First-principles data

Gd₂AuGe [Amm2], recoil-free γ-ray resonance absorption by gadolinium-155 by DFT-r2SCAN → mean isomer shift against a source in SmPd3 0.38 mm/s